Calculated properties

Within r2SCAN+rVV10, InBaSb in Cm is found to have a n(Ba 5p) per atom summed over filled states of 6.0, a VBM-referenced center of mass of the occupied Ba 5p partial DOS of -13.69 eV, a n(In 5s) per atom summed over filled states of 1.5, a VBM-referenced center of mass of the occupied In 5s partial DOS of -4.53 eV, a n(In 5p) per atom summed over filled states of 2.0 and a n(Sb 5s) per atom summed over filled states of 1.6.

Within r2SCAN+rVV10, Tl3Er5 in I4/mcm is found to have a formation energy per atom of -0.4 eV per atom.